Computed values

## SrMn2V2O8 in I41cd
r2SCAN+U results
shear modulus of elasticity: 38.6 GPa
Young's modulus of elasticity: 100 GPa
Poisson's ratio ν: 0.30
ρ: 4.23 g/cm3
bulk modulus −V(∂P/∂V): 81.8 GPa
universal anisotropic index: 0.03